CoNiCuAl [F-43m] by EAM (force field) => lowest ω_opt(Γ) (< 0 if imaginary) 183.9 1/cm
BaLaMnNbO6 [P1, no. 1] by r2SCAN+U => Mn 3d PDOS per atom integrated over occupied states 5.2, normalized first moment of the occupied Mn 3d projected density of states about the VBM -2.39 eV, Nb 4d PDOS per atom integrated over occupied states 2.6, normalized first moment of the occupied Nb 4d projected density of states about the VBM -4.77 eV, O 2p PDOS per atom integrated over occupied states 5.0, normalized first moment of the occupied O 2p projected density of states about the VBM -3.32 eV
NaLa2(CO3)3F [P-6m2, no. 187] by r2SCAN => cell volume per atom 12 Å³ per atom
RbHo2Cu3S5 [Cmcm, no. 63] by r2SCAN => B/G 1.68, longitudinal sound velocity 4.36 km s⁻¹, speed of sound (transverse waves) 2.51 km s⁻¹, average sound speed v_avg 2.79 km s⁻¹, Debye temperature θ_D 304 K, κ_ph,min 0.70 W m-1 K-1
C49 ZrSi2 by PBE => formation energy per atom -0.7 eV/atom; vs expt.: formation enthalpy -159 kJ/mol, or -0.549 eV/atom (C49, 298 K)
Cu(111)/KBrO3(11-20) junction, lattice match 2 by r2SCAN+rVV10 (remark: this method failed a lab check: work of separation) => interface separation energy 1.18 J/m²
Ag2HgSiSe4 [Pmn21, no. 31], lattice fixed to that of Ag2HgSiS4 by HSE06 => theoretical VBM–CBM gap 1.4 eV
KLiZnH4 [P63, no. 173] by r2SCAN shifted to the HSE06 gap => direct absorption edge (α = 1 μm⁻¹) 5.67 eV, theoretical onset energy in excess of the band gap E_g 0.10 eV, direct absorption edge (α = 10 μm⁻¹) 5.90 eV, direct contribution to the absorption coefficient at 589 nm 0.00 per μm, photovoltaic efficiency limit of a 0.5 μm film from direct optical transitions 0.0 %